PET-MAD-S 1.6 (machine-learned potential) predicts that Ag2HfP2 [#164] has a volume of the unit cell (5 atoms) of 91.65 Å³. DFT-PBE gives Lu2TeO6 [#163] a unit-cell volume of 242.5 Å³, a number of formula units Z of 2 and a volume per atom of 13.47 Å³. DFT-r2SCAN gives VRuIrZn [#216] a conventional cell volume (16 atoms) of 213.8 Å³. MS2 predicts that Pb3SSeTe [#156] has a unit-cell volume of 175.6 Å³, a number of atoms in the cell of 6 and a volume per atom of 29.26 Å³. DFT-r2SCAN gives Ca [P6/mmm] a unit cell volume of 131.1 Å³ and a number of atoms in the cell of 3. r2SCAN+D4 predicts that Ge4Se9 [#29] has a unit cell volume (52 atoms) of 1545 Å³. DFT-PBEsol predicts that rock salt LaSb [#225] has a unit cell volume of 268.4 Å³, a number of atoms in the cell of 8 and a volume per atom of 33.55 Å³. optB88-vdW predicts that CsCl-type LaAg has a unit cell volume of 56.61 Å³ and a number of formula units Z of 1.